Simulation summary

| compound | symmetry | method | E(VB) − E(VB−1) [eV] |
|---|---|---|---|
| orthorhombic Na₂CsTeCl | Cmcm | r²SCAN+rVV10 | 0.04 |